Calculated properties

We ran r²SCAN+rVV10 on K3AlS3 (space group C2/m) and found that its E_hull is 0.0 meV/atom, its E_coh per atom is 3.75 eV atom⁻¹ and its mass per unit volume is 2.05 g/cm3.
When Pd6GaSb2 (space group P-62m) is calculated with r2SCAN, the reflectance trough wavelength is 740 nm and the dip reflectivity R_dip is 56 %.
When Zr2RuSi2 (space group Immm) (+0.5% uniaxial strain along [001]) is calculated with HSE06, the lowest zone-center optical phonon frequency (negative if imaginary) is 149.2 cm⁻¹.
When the Vac_H defect in rock-salt KH is calculated with r²SCAN with HSE06 band edges, the ε(+/0) − E_v is 2.79 eV, the E_c − ε(+/0) is 1.70 eV, the ε(0/-) − E_v is 4.38 eV and the E_c − ε(0/-) is 0.12 eV.
When Ca3Ag2Cl8 (space group C2/m) is calculated with r2SCAN, the mass per unit volume is 2.93 g/cm3, the energy above the lowest-energy combination of other phases is 20 meV/atom and the E_coh per atom is 3.80 eV atom⁻¹.
We ran r²SCAN+U+rVV10 on Tl3Cu2NiBr9 (space group P-3m1) and found that its volume is 26.1 Å³ per atom.
When the (33-1) surface of CdZn2Se3 (space group Cc) (ending in CdZn2Se3 over CdZn2Se3, from the bulk band edges) is calculated with HSE06, the surface electron affinity χ is 4.16 eV.
When CuAu-ordered CuInS2 (space group P-4m2) is calculated with LDA, the lowest zone-center optical phonon frequency (negative if imaginary) is 68.40 cm⁻¹.
When the Sc4Zn(103) surface (space group I4/mmm) is calculated with PBEsol, the E_surf is 1.38 J/m².
We ran r²SCAN with HSE06 band edges on Ge on B's site in PrBO3 (space group Pnma) (remark: further charges may be stable; 4f levels left out) and found that its ε(+/-) − E_v is 3.43 eV and its E_c − ε(+/-) is 2.92 eV.
We ran PBEsol on V7Pd9 (space group I4/mmm) (on the lattice of Mn7Pd9) and found that its N(E) within ~0.4 eV of E_F is 1.177 states/eV per atom.
When Ca2Pt2Cu (space group C2/c) is calculated with r2SCAN, the bare plasma frequency ω_pl is 3.66 eV, the √⟨v_F²⟩ is 5.66 ×10⁵ m/s, the ρ·λ is 21.9 ×10⁻¹⁶ Ω m², the smallest principal plasma frequency is 3.30 eV, the largest principal plasma frequency is 4.03 eV and the resistivity × MFP along the best axis is 19.1 ×10⁻¹⁶ Ω m².
When Au2TeS (space group Cmc21) is calculated with HSE03+SOC (remark: doubtful: it relaxed to a cell whose proportions differ from the given one's by over 8%), the volume is 26.0 Å³ per atom.
We ran r²SCAN+rVV10 with HSE06 band edges on F-43m BeTe(110) with a R-3m Ba3V2O8(01-12) overlayer and found that its valence band step from BeTe to Ba3V2O8 is -4.04 eV and its conduction band step from BeTe to Ba3V2O8 is -1.08 eV.
We ran PBE0 on C6H18Si2Se (space group C2/c) and found that its calculated electronic band gap is 6.16 eV.
When FrMnAs (space group P4/nmm) is calculated with r²SCAN+rVV10, the electron band mass is 0.19 m₀.
When Y2GaSb (space group Cmcm) is calculated with r²SCAN+rVV10, the colour parameter L* is 71, the a* coordinate in CIELAB color space is -2, the color parameter b* is 3 and the C*_ab is 3.
We ran MACE-MPA-0 (machine-learned potential) on Ge3Si4C7 (space group R3m) and found that its lowest zone-center optical phonon frequency (negative if imaginary) is 82.38 cm⁻¹.
When La2Br5 (space group P21/m) is calculated with r²SCAN+rVV10, the number of electrons in occupied 5d states per La atom is 1.8, the number of electrons in occupied 4f states per La atom is 0.2, the band center ε_4f − E_VBM of occupied La states is -3.08 eV, the number of electrons in occupied 4p states per Br atom is 5.3 and the band center ε_4p − E_VBM of occupied Br states is -4.40 eV.
When FeHf2F11 (space group Ibam) is calculated with r²SCAN+U, the abs(m_spin) on Fe (SOC) is 4.08 Bohr magnetons.
When the (05-54) surface of K4MnCl6 (space group R-3c) is calculated with r²SCAN+U+rVV10, the E_surf is 0.35 J/m².
When ordered Sr2.5Ca0.5Ag2Zn (space group C2/m) is calculated with r2SCAN, the N(E) within ~0.4 eV of E_F is 0.730 states/eV per atom.
When ZnRhSnS4 (space group Imma) is calculated with r2SCAN, the C11 is 119 GPa, the C12 is 46.3 GPa, the C13 is 74.2 GPa, the C22 is 145 GPa, the C23 is 71.6 GPa and the C33 is 115 GPa.
When LaRuGe (space group I4/mmm) is calculated with r2SCAN, the DOS at E_F is 0.30 per eV per atom.
We ran r2SCAN on ZnNi2IrO6 (space group R3) and found that its average spin moment per Ir atom including induced moments is 2.06 Bohr magnetons.
We ran r²SCAN+rVV10 with HSE06 band edges on Fm-3m CsF(110) on Cmcm KCuO2(110), fit 3 and found that its valence band step from KCuO2 to CsF is -1.79 eV and its conduction band step from KCuO2 to CsF is 2.61 eV.
When Pd2AgBi (space group P4/mmm) is calculated with r2SCAN, the electric field gradient V_zz at Pd is -1.46 ×10²¹ V/m², the quadrupole asymmetry parameter for palladium is 0.00, the Pd quadrupolar coupling constant C_Q (absolute value) is 23.2 MHz, the highest-frequency Pd NQR line is 6.97 MHz, the electric field gradient V_zz at Ag is 3.61 ×10²¹ V/m² and the quadrupole asymmetry parameter for silver is 0.00.
When Sr3TiFe2O9 (space group P-3m1) is calculated with HSE06, the N(E) within ~0.4 eV of E_F is 0.056 states/eV per atom, the degree of spin polarisation around E_F is 82.40 % and the maximum site-projected spin moment is 3.619 Bohr magnetons.
When AgCuAl (space group P21/m) is calculated with r2SCAN, the cell length a is 4.689 Å, the cell length b is 4.401 Å, the c-axis lattice parameter is 4.812 Å, the mass per unit volume is 7.588 g/cm3, the average distance from each atom to its closest neighbor is 2.633 Å and the lattice angle β of the conventional cell is 119.0 degrees.
We ran r2SCAN on HfAu4Cd (space group C2/m) and found that its volume is 18.5 Å³ per atom.
When a neutral Ag vacancy in GdMgAg (space group P-62m) (site 2d at 1/3 2/3 0.5, Ag-rich) is calculated with r2SCAN, the ΔE_f without atomic relaxation is 1.23 eV and the change in net magnetisation is 0.0 Bohr magnetons.
When GaVO2 (space group C2/m) is calculated with r²SCAN+U, the worst-axis ρ_0λ is 467 ×10⁻¹⁶ Ω m².